DFT results

Within GGA-PBEsol, lonsdaleite Si is found to have a cell volume V (4 atoms) of 80.22 Å³. SnSi₃ (Fmm2) was studied in r²SCAN, where its unit cell volume (16 atoms) equals 395.6 Å³. Cr3OsS4 (P-1) was studied in HSE, where its unit cell volume equals 220.8 Å³ and its number of atoms in the cell equals 16. Within GGA-PBEsol, LiOsPb₂O₆ (Fm-3m) is found to have a unit cell volume of 484.2 Å³ and a number of formula units Z of 4.